DFT results

| formula | symmetry | system | method | remark | result |
|---|---|---|---|---|---|
| lanthanum nickel arsenide LaNiAs$_{2}$ | I-4m2, tetragonal | - | r2SCAN meta-GGA | - | As 4s-band center vs. E$_{F}$ (occupied states) -10.92 eV; per-atom electron population of the occupied As(4p) states 3.6; As 4p-band center vs. E$_{F}$ (occupied states) -3.12 eV |
| SrGe3Se4 | Pm | - | r2SCAN+rVV10 | - | convex hull distance ΔE$_{hull}$ 76 meV/atom; atomisation energy per atom 3.84 eV per atom; D$_{calc}$ 5.24 g/cc |
| GeSi2S6 | C2/c | - | r2SCAN meta-GGA | - | Pugh's ratio B/G 1.40; longitudinal wave speed c$_{L}$ 4.63 km/s; transverse acoustic velocity 2.80 km/s; Debye velocity 3.10 km/s; T$_{D}$ 325 K; minimal lattice thermal conductivity (k$_{min}$) 0.71 W/m-K |
| a-LaAlO$_{3}$ | - | Zr$_{\mathrm{Al}}$, mean across sites | HSE06 hybrid DFT | this method failed its lab check; a learned potential made the glass | (0/1+) thermodynamic transition level above the valence band edge 4.44 eV; (0/1+) thermodynamic transition level below the conduction band edge 0.83 eV; (1-/0) thermodynamic transition level above the valence band edge 4.98 eV; (1-/0) thermodynamic transition level below the conduction band edge 0.29 eV |